Calculated properties

1. NpO₅Se (P2₁/m, No. 11): rVV10 unit cell volume (14 atoms) 212.8 Å³
2. chromium tetraphosphide (CrP₄) (C2/c, No. 15): r2SCAN unit cell volume (Z = 16) 1254 Å³
3. Al₂GaIr₄Mg (P4/mmm, No. 123): r2SCAN unit cell volume (8 atoms) 110.2 Å³
4. ScZr₃ (P4/mmm, No. 123): HSE06 unit cell volume (Z = 1) 95.17 Å³
5. In₂NP (R3m, No. 160): r²SCAN+SOC unit cell volume (hexagonal axes) 487.5 Å³, number of formula units Z 6
6. Cr₅Ta₄Ti (P4/mmm, No. 123): PET-OMat-S (machine-learned potential) unit cell volume (Z = 1) 147.8 Å³
7. Li2HoYMg2W2N8 (P1): r2SCAN unit cell volume (Z = 1) 217.9 Å³, volume per atom 13.62 Å³
8. ScAlWO6 (P-31c): vdW-DF3-opt1 unit cell volume 188.0 Å³, number of formula units Z 2
9. Pb₂SeTe (R-3m, No. 166): GAM unit cell volume (hexagonal axes) 426.0 Å³, number of formula units Z 3, volume per atom 35.50 Å³
10. N₄NbV₂Zr (P4/mmm, No. 123): r2SCAN unit cell volume 84.07 Å³, number of atoms in the cell 8, volume per atom 10.51 Å³
11. Heusler Ag₂LiSn (Fm-3m, No. 225): MACE-MPA-0 (machine-learned potential) unit cell volume 294.2 Å³, number of formula units Z 4, volume per atom 18.39 Å³
12. high-temperature hexagonal barium aluminate: r²SCAN+rVV10 unit cell volume 206.4 Å³, number of atoms in the cell 14